Computed values

* ordered Hg0.5Zn0.5S [P3m1], (11-20) surface, 3.9 Å thick film: DFT-PBE surface EA 3.66 eV
* ordered Sc0.5In0.5N [R-3m], (10-10) surface, 3.8 Å thick film: DFT (LDA) surface EA 4.04 eV
* GeSiO4 [Cmmm], (010) surface, 9.2 Å film: PBEsol+D3(BJ) surface EA 5.57 eV
* MoSeS [C2/m], nanosheet, 2 monolayers: PBE+D3(BJ) surface EA 4.07 eV
* Cs2S3 [Cmc21], (100) surface, 15.1 Å thick film: PW91 surface EA 2.84 eV
* ordered Sn0.5Ge0.5O2 [P-421m], (100) surface, 7.0 Å thick film: DFT-PBE surface EA 6.33 eV
* α-Ga2O3, (0001) surface, 11.2 Å thick film: DFT (LDA) surface EA 4.40 eV [experiment: Ga2O3 (C2/m): surface electron affinity = 4 eV]
* Na2Te [Fm-3m], (111) surface, 8.4 Å film: DFT-PBE surface EA 1.95 eV
* Mo2S3Se [Cm], sheet, 2 layers: HSE06@PBE (remark: doubtful) surface EA 4.27 eV
* alpha-SnO [P4/nmm], sheet, 2 layers: vdW-DF surface EA 2.65 eV [experiment: SnO (P4/nmm): surface electron affinity = 3.8 eV (printed film about 4 nm thick, UPS)]
* ZnSiAsSb [R3m], (11-20) surface, 8.2 Å thick film: DFT-PBEsol surface EA 4.59 eV
* ordered Sn0.5Ge0.5 [R-3m], (11-20) surface, slab thickness 4.3 Å, H-passivated: DFT (LDA) surface EA 3.63 eV
* WSeTe, nanosheet, bilayer, 180° twist, Te above a hollow site: rev-vdW-DF2 (remark: doubtful) EA 4.64 eV
* Mg3H2Cl4, (100)-oriented film, thickness ≈ 7 Å, indices referred to the ordered cell, Br substituted for the outermost Cl: PBE+D3(BJ) EA 3.17 eV
* ordered Cs0.5K0.5Br [R-3m], (11-20) surface, 5.0 Å thick film: PW91 surface EA 1.67 eV